Computed values

According to SevenNet-l3i5 (machine-learned potential), A15 Nb3Ge in Pm-3n has a volume of the unit cell of 139.0 Å³, a number of atoms in the cell of 8 and a volume per atom of 17.37 Å³.
At the rVV10 level, monoclinic C14H24CoN2O15P4 in No. 15 shows a unit cell volume (Z = 4) of 2292 Å³.